First-principles data

HSE gives Hf2La2O5Se2 [I4/mmm, no. 139] a unit cell volume of 406.8 Å³, a number of formula units Z of 2 and a volume per atom of 18.49 Å³.

r²SCAN predicts that SiOS [Cmc21] has a unit cell volume (12 atoms) of 233.0 Å³.

GGA-PBEsol gives zinc-blende HgSe [F-43m, no. 216] a unit cell volume of 232.1 Å³ and a number of formula units Z of 4.

r2SCAN+rVV10 predicts that InGaN2 [Pna21] has a unit cell volume of 211.4 Å³ and a number of formula units Z of 4.

SCAN gives RbCaBr3 [Pm-3m] a unit cell volume (Z = 1) of 181.9 Å³.

r2SCANh predicts that Li2YScO4 [I-4m2] has a unit cell volume of 182.2 Å³, a number of atoms in the cell of 16 and a volume per atom of 11.39 Å³.

r2SCAN+U predicts that K2Co2O5 (potassium cobalt oxide) [Fdd2, no. 43] has a unit cell volume of 1135 Å³ and a number of atoms in the cell of 72.

PET-OMat-S (machine-learned potential) gives MgZnSi2O6 [Cm] a unit cell volume of 213.2 Å³, a number of formula units Z of 2 and a volume per atom of 10.66 Å³.

rev-vdW-DF2 predicts that TiSnPtSe6 (titanium tin platinum selenide) [P312, no. 149] has a unit cell volume of 215.5 Å³, a number of atoms in the cell of 9 and a volume per atom of 23.95 Å³.

r2SCAN+rVV10 predicts that Ba8Sb5Cl [I-4] has a unit cell volume (Z = 2) of 1123 Å³.

HSE gives TiMg2SiN4 [Pmn2_1, no. 31] a unit cell volume (16 atoms) of 182.4 Å³ and a volume per atom of 11.40 Å³.

SCAN predicts that cubic antiperovskite Sr3NBi has a unit cell volume (5 atoms) of 142.6 Å³.